DFT results

We ran PBEsol on TaNbWRu (space group P4mm) and found that its unit cell volume is 64.02 Å³, its number of atoms in the cell is 4 and its volume per atom is 16.00 Å³.
We ran GFN1-xTB (tight binding) on C7Ge5 (space group Cm) and found that its unit cell volume is 274.9 Å³ and its number of formula units Z is 2.
When Hf2TaNb3C4 (space group C2) is calculated with PET-OMAD-S (machine-learned potential), the unit cell volume is 270.5 Å³, the number of atoms in the cell is 20 and the volume per atom is 13.52 Å³.
We ran r2SCAN on LaRh5Si2 (space group Immm) and found that its unit cell volume (16 atoms) is 257.6 Å³ and its volume per atom is 16.10 Å³.